First-principles data

r²SCAN gives Pd5PtCu6 (C2/m) a states at the Fermi level per eV per atom of its element (Pd 4d) of 0.56, a states at the Fermi level per eV per atom of its element (Pt 5d) of 0.67 and a states at the Fermi level per eV per atom of its element (Cu 3d) of 0.097.
r²SCAN gives MgGaF5 (P212121) an energy of formation of -3.27 eV per atom.
r²SCAN+rVV10 with HSE06 band edges gives S on Se's site in Sr4SeS3 (C2/m) (in the growth that favours it most) a formation energy with Fermi level at valence band top (charge 0) of -0.01 eV.
r²SCAN+DMFT at 600 K with a fixed double counting gives TaGe (P213) a magnetic ions' share of the states at the poorer edge of the gap by DMFT, taken as 0 if there is no gap or a wide band sets it of 0.00 %.
r²SCAN gives BaYbSi4N7 (P63mc) a hole mass (in the ab plane) of 8.6 m_e and a hole mass (along c) of 0.82 m_e.
r²SCAN gives TiAu4 (Immm) a resistivity times mean free path along worst axis of 21.3 ×10⁻¹⁶ Ω m² and a spin polarisation of current of -20 %.
r²SCAN gives TlCr3Se5 (C2/m) an other spins edge below the valence band top of 0.22 eV and an other spins edge above the conduction band bottom of 0.08 eV.
GGA-PBEsol predicts that Cd4SnGeO8 (C2/m) (+1% biaxial strain in the (010) plane) has a lowest optical phonon at the zone centre (negative if imaginary) of 56.55 cm⁻¹.
r²SCAN+rVV10 gives the (011) orthorhombic GeS2 surface a surface energy of 0.29 J/m².
r²SCAN+rVV10 gives C4H2N2O4 (P212121) an electrons per atom (filled shells, N 2p) of 3.8 and a band centre from the valence band top (filled shells, N 2p) of -6.30 eV.
r²SCAN+U gives Ba2YFeO5 (P21/c) a net moment of 0.00 μB per atom.
r²SCAN gives CmClF2 (Cmcm) an energy of formation of -3.70 eV per atom.